Computed values

[r2SCAN meta-GGA] YCu3Al2 in Cmmm: D(E) averaged from about 0.2 eV below to about 0.2 eV above EF = 0.377 states/eV per atom
[r2SCAN meta-GGA] K5TaO5 in No. 15: calculated lowest direct energy gap with spin–orbit effects = 3.20 eV
[MS0] Zr2S3 in No. 163, neutral zirconium vacancy (V_Zr) (site 3 of 3), 40-atom cell, Zr-rich (remark: doubtful: it includes the strain energy of another functional's geometry): E_form = 2.7 eV
[r2SCAN meta-GGA] MoNi4Rh in No. 12: μ_0M_s = 0.29 T, spin polarisation at the Fermi level = -3 %